DFT results

| formula | symmetry | theory | remark | ΔE_mix vs. Im-3m Cr and Im-3m W [meV per atom] |
|---|---|---|---|---|
| Cr3W | Fm-3m | DFT (LDA) | doubtful: it includes the strain energy of another functional's geometry | 67.48 |
| CrW3 | Fm-3m | DFT (LDA) | doubtful: it includes the strain energy of another functional's geometry | 65.22 |